Calculated properties

The (101) facet of AuAlS2 (gold aluminum sulfide) [P4_2/m] (12.5 Å film) was studied in HSE06, where its computed bandgap energy equals 3.81 eV. Within r²SCAN, Ba2YPdO6 (barium yttrium palladium oxide) [Fm-3m] (remark: metallic, and in good metals electrons carry most of the heat) is found to have a B/G of 1.88, a longitudinal sound velocity v_L of 6.10 km/s, a transverse speed of sound of 3.41 km/s, a mean sound speed of 3.79 km/s, a Θ_D of 463 K and an amorphous limit of the lattice thermal conductivity of 1.2 W m-1 K-1. Within HSE06, Zr3GeO8 [I-42m] (temperature: 600) is found to have a largest eigenvalue of the κ_l tensor at 600 K (HSE06 + BTE) of 2.39 W m-1 K-1, a κ_L,avg (600 K, isotopically pure, BTE, HSE06) of 2.23 W m-1 K-1, a four-phonon scattering fraction for heat-carrying phonons at 600 K (BTE, HSE06) of 10.8 %, a Λ_50 at 600 K (phonon BTE, HSE06) of 2.3 nm, a 600 K lattice thermal conductivity (LTC) along a from the Peierls–Boltzmann equation using HSE06 of 2.39 W m-1 K-1 and a κ_ph,b (600 K, HSE06 BTE) of 2.39 W m-1 K-1. Within r²SCAN, BaPd5In2 [Immm] is found to have a worst-axis ρ_0λ of 27.0 ×10⁻¹⁶ Ω m². Zr2Si (zirconium silicide) [P-62m] was studied in r²SCAN, where its C11 equals 232 GPa, its C12 equals 78.3 GPa, its C13 equals 92.1 GPa, its C33 equals 187 GPa and its C44 equals 88.8 GPa. Holes in YP5 [P21/m] was studied in HSE06 + SOC, where its Seebeck coefficient S at T = 900 K and doping concentration 1e+19 cm⁻³ equals 419 uV/K, its Seebeck coefficient S at T = 900 K and doping concentration 1e+20 cm⁻³ equals 257 uV/K and its Seebeck coefficient S at T = 900 K and doping concentration 1e+21 cm⁻³ equals 118 uV/K. CaYPd2 [Fm-3m] was studied in r²SCAN, where its 450 nm reflectance equals 38 %, its 550 nm reflectance equals 55 %, its 633 nm reflectance equals 68 % and its 650 nm reflectance equals 70 %. Within derived from HSE06 and from an estimate of the branch point (r2SCAN), anti-K2NiF4-type Ca4As2O is found to have a shifted branch-point energy relative to the valence band maximum of 0.971 eV. ZrSi3 (zirconium silicide) [Pm-3m] was studied in PBEsol+SOC, where its computed bandgap energy equals 0.00 eV. Ba2CrMoO6 (barium chromium molybdenum oxide) [I4/mmm] was studied in HSE06, where its high-frequency relative permittivity equals 5.45, its index of refraction equals 2.33, its birefringence equals 0.027, its below-bandgap Fresnel reflectance equals 0.160 and its electronic polarizability equals 18.4 Å³ per formula unit. Within r²SCAN, intermetallic BaPdPb2Sn [I4mm] is found to have a computed fundamental gap including spin–orbit effects of 0.00 eV. In3PS3 [Pmn2_1] was studied in r2SCAN and r2SCAN+rVV10 (remark: signs depend on the cell's orientation), where its electronic EO coefficient r51^el equals -2.92 pm/V, its electronic EO coefficient r13^el equals -2.83 pm/V, its electronic EO coefficient r23^el equals 2.59 pm/V, its electronic EO coefficient r42^el equals 2.62 pm/V and its electronic EO coefficient r33^el equals -0.79 pm/V. Within HSE06+D3, N [P63/mmc] (at 0.5 GPa) (remark: doubtful: two programs disagree under rev-vdW-DF2) is found to have a lattice parameter c of 7.259 Å and a change in cell volume of -8.825 %. In experiments on N2 (hcp (A3), P63/mmc) at ambient pressure, a = 4.039, c = 6.67 Å. Sr6SnSi2 (strontium tin silicide) [Immm] was studied in r²SCAN, where its average Bader charge of Sr equals 1.19 e, its average Bader charge of Sn equals -2.30 e and its average Bader charge of Si equals -2.05 e. RbCaAs (rubidium calcium arsenide) [P4/nmm] was studied in r2SCAN+rVV10, where its shear modulus G equals 12.1 GPa, its Young's modulus E equals 31.1 GPa, its Poisson's coefficient ν equals 0.29, its ρ equals 3.23 g/cm³, its bulk modulus (K) equals 24.4 GPa and its elastic anisotropy index Aᵁ equals 1.5. Lu3AlC (lutetium aluminum carbide) [Pm-3m] (on the lattice of Sc3AlC) was studied in HISS, where its computed bandgap energy equals 0.00 eV. The (110) facet of Zr6Pb2O (zirconium lead oxide) [P4/mnc] was studied in r²SCAN, where its E_surf equals 1.46 J/m^2. Within r²SCAN, Gd2SCl4 [C2/c] is found to have a bulk modulus of 51 GPa. Within r2SCAN and r2SCAN+rVV10, BaBi2F12 (barium bismuth fluoride) [P1] (remark: signs depend on the cell's orientation) is found to have an electronic EO coefficient r33^el of -0.75 pm/V, an electronic EO coefficient r13^el of -0.46 pm/V, an electronic EO coefficient r23^el of -0.55 pm/V, an electronic EO coefficient r12^el of -0.02 pm/V, an electronic EO coefficient r11^el of 0.23 pm/V and an electronic EO coefficient r51^el of -0.44 pm/V. VSiO3 [C2/c] (at 600 K) was studied in r2SCAN+U, where its κ_lat (a axis) equals 8.4 W m-1 K-1, its κ_ph ∥ b equals 7.8 W m-1 K-1 and its lattice part of the thermal conductivity along c equals 11 W m-1 K-1. Within r²SCAN, a dilute Te solute in Ti2CN [P4/mmm] (remark: it replaces N; with a chemical potential of -2.87 eV for the replaced atom) is found to have a ΔH_sol (elemental solute reference) of 6.21 eV. Within PBEsol, K2ThGeSeS3 [Pm] is found to have a volume per atom of 26.7 A^3/atom. Within r²SCAN, RbPbTaO4 (rubidium lead tantalum oxide) [P2_1/m] is found to have a volume per atom of 22.2 A^3/atom. intermetallic PdAu8Zn2 [C2/m] was studied in r²SCAN, where its Pd-4d N(E_F) per eV per Pd atom equals 0.35, its Au-5d N(E_F) per eV per Au atom equals 0.087 and its Zn-3d N(E_F) per eV per Zn atom equals 0.006.